| Crystal | Symmetry | Method | E above hull [meV per atom] | Atomisation energy per atom [eV atom⁻¹] | Fermi-level density of states [per eV per atom] | Bare Sommerfeld coefficient [mJ/(mol K²)] | Volumetric mass density [g/cm^3] |
|---|---|---|---|---|---|---|---|
| rhombohedral InPd2Ba | #166 | r2SCAN meta-GGA | 10 | 3.85 | 0.50 | 4.76 | 7.43 |